Within r2SCAN, PPd6Sr2 (C2/m, no. 12) is found to have a bulk modulus of 103 GPa.
Within r2SCAN+rVV10, amorphous Zr65Ta35 oxide (remark: a learned potential made the glass) is found to have a density of 6.489 g/cm^3, a modulus of elasticity in tension of 126.678 GPa, an average cation coordination of 6.333, an average bond length of 2.089 Å and an energy of formation ΔEf of -3.417 eV/atom.
Within r2SCAN, EuGe7Rh3 (R-3c, no. 167) is found to have a Ge 4s orbital occupancy per atom of 1.4, a mean energy of the filled germanium 4s states measured from the Fermi level of -8.50 eV, a Ge 4p orbital occupancy per atom of 2.5 and a mean energy of the filled germanium 4p states measured from the Fermi level of -3.80 eV.
Within r2SCAN, FePdSb2Zr2 (I-42d, no. 122) is found to have a single-crystal elastic constant C11 of 231 GPa, a single-crystal elastic constant C12 of 94.0 GPa, a single-crystal elastic constant C13 of 88.0 GPa, a single-crystal elastic constant C33 of 243 GPa, a single-crystal elastic constant C44 of 67.1 GPa and a single-crystal elastic constant C66 of 62.1 GPa.